Calculated properties

crystal	space group	functional	result
hexagonal MgNbVB6	P-6m2, no. 187	DFT-r2SCAN	density 4.93 g/cc; E_coh per atom 6.13 eV per atom; D(E_F) 0.22 per eV per atom
orthorhombic La4C2Cl5	Immm, no. 71	r²SCAN+rVV10	E_f -2.03 eV per atom
cubic ordered LiBr0.25Cl0.75	Pm-3m, no. 221	DFT-PBEsol	density 2.587 g/cc; mean nearest-neighbour distance 2.580 Å; a-axis lattice constant 5.160 Å; mean interatomic distance between chlorine and its 6 nearest neighbouring atoms 2.580 Å; mean interatomic distance between bromine and its 6 nearest neighbouring atoms 2.580 Å
monoclinic magnesium tetraphosphide	P2_1/c, no. 14	r²SCANh	net spin moment 0.00 μB/atom